* arsenopyrite-type RuSbTe: r²SCAN electron effective mass at 7° from the a axis 1.8 m0, electron effective mass along b 2.5 m0, m$_e$* at 7° from the ab-plane normal 2.6 m0
* C40 VGe$_2$ (space group P6$_4$22, #181): r²SCAN mean imaginary dielectric constant ε₂ due to interband transitions at wavelengths of 800 to 2500 nm 26
* TaWMo (space group I4mm): r²SCAN shear modulus 125 GPa, elastic modulus 324 GPa, lateral contraction ratio ν 0.30, density 15.6 g cm⁻³, bulk modulus 267 GPa, universal anisotropy index A^U 0.09
* AuPF$_6$ (space group Fm-3m, #225): SevenNet-l3i5 (machine-learned potential) (remark: without LO-TO splitting) maximum zone-center phonon frequency (no LO-TO splitting) 747 1/cm
* ScRu (space group Imma, #74): r²SCAN imaginary part of the interband dielectric function at 3 eV 21, imaginary part of the interband dielectric function at 5 eV 12
* ZrAuAl (space group Pnma, #62): r²SCAN worst-axis ρ$_{0λ}$ 25.1 ×10⁻¹⁶ Ω m², transport spin polarisation 12 %
* Mg3TeSe2 (space group Cc), F on Te's site: r2SCAN+rVV10 with HSE06 band edges emission linewidth at 300 K for hole capture by the 0 charge state 0.61 eV
* C$_{12}$H$_{12}$Br$_2$CdN$_2$O$_2$ (space group P-1, #2), sulfur substituting for oxygen (S$_\text{O}$): r2SCAN+rVV10 with HSE06 band edges ε(+2/0) − E$_v$ 0.00 eV, E$_c$ − ε(+2/0) 3.48 eV